DFT results

Ti2NbMo3 in C2, Cr substituting for Mo (next to 6 Mo, 4 Nb and 4 Ti), 1 in 12
functional: BEEF-vdW
density of electronic states g(E) within roughly 0.4 eV on either side of the Fermi level: 0.980 states/eV per atom

SnFe₃Se₂ in P6₃/mmc
functional: DFT-HSE06
density of electronic states g(E) within roughly 0.4 eV on either side of the Fermi level: 0.203 states/eV per atom
near-EF spin polarization: -19.74 %
largest local magnetic moment (spin contribution): 3.247 μ_B

Sn₂ZrSc₃ in P-4m2, hafnium-for-zirconium substitution, 1 out of 4
functional: DFT-HSE06
density of electronic states g(E) within roughly 0.4 eV on either side of the Fermi level: 0.549 states/eV per atom

PdCoGe₄ in R-3m, ruthenium-for-cobalt substitution, 1 out of 4
functional: DFT-r2SCAN
density of electronic states g(E) within roughly 0.4 eV on either side of the Fermi level: 0.344 states/eV per atom

Zr₃MgC₂ in P6₃/mmc, neutral interstitial argon, supercell of 36 atoms
functional: DFT-r2SCAN
density of electronic states g(E) within roughly 0.4 eV on either side of the Fermi level: 0.478 states/eV per atom

PtCo₃Sc₂ in P6₃/mmc, neutral cobalt on the platinum site, supercell of 36 atoms
functional: DFT-HSE06
density of electronic states g(E) within roughly 0.4 eV on either side of the Fermi level: 0.386 states/eV per atom
near-EF spin polarization: -11.51 %
total magnetic moment per cell: 23.46 μ_B
largest local magnetic moment (spin contribution): 1.867 μ_B

InSc₂N in C2/m
functional: WC
density of electronic states g(E) within roughly 0.4 eV on either side of the Fermi level: 0.540 states/eV per atom

ordered Ba₂.₅Sr₂.₅Mg in C2/m, neutral vacancy on the barium sublattice (next to 4 Ba and 8 Sr), supercell of 36 atoms
functional: r2SCAN+D3(BJ)
density of electronic states g(E) within roughly 0.4 eV on either side of the Fermi level: 1.312 states/eV per atom

Sn₂Ru in I4/mcm, palladium-for-ruthenium substitution, 1 out of 8
functional: DFT-PBEsol
density of electronic states g(E) within roughly 0.4 eV on either side of the Fermi level: 0.580 states/eV per atom

Ag₂Pd₉Pt in P4/mmm, neutral silver on the palladium site (site 2 of 4), supercell of 24 atoms
functional: DFT-PBEsol
density of electronic states g(E) within roughly 0.4 eV on either side of the Fermi level: 1.275 states/eV per atom

As₃P in P-3m1
functional: rVV10
density of electronic states g(E) within roughly 0.4 eV on either side of the Fermi level: 0.160 states/eV per atom
largest normal-mode wavenumber at the simulation cell's Brillouin-zone center: 349.0 1/cm
mixing enthalpy (reference states: P and As, both in space group P-3m1): 16.88 meV/atom

IrFe₂Zr₃ in P4/mmm
functional: DFT-HSE06
remark: doubtful: the cell isn't fully relaxed
density of electronic states g(E) within roughly 0.4 eV on either side of the Fermi level: 0.515 states/eV per atom
near-EF spin polarization: -7.94 %
largest local magnetic moment (spin contribution): 2.743 μ_B

La5Pd5Zn2 in C2/m, neutral Zn vacancy, 36-atom cell
functional: DFT-HSE06
density of electronic states g(E) within roughly 0.4 eV on either side of the Fermi level: 0.545 states/eV per atom

PtRh₂Mg in P4/mmm, cadmium-for-magnesium substitution, 1 out of 8
functional: vdW-DF2
density of electronic states g(E) within roughly 0.4 eV on either side of the Fermi level: 0.861 states/eV per atom

ZnTi₃C₂ MAX phase
functional: DFT-r2SCAN
density of electronic states g(E) within roughly 0.4 eV on either side of the Fermi level: 0.434 states/eV per atom

W₂PbSnS₈ in P1
functional: optB88-vdW
density of electronic states g(E) within roughly 0.4 eV on either side of the Fermi level: 0.460 states/eV per atom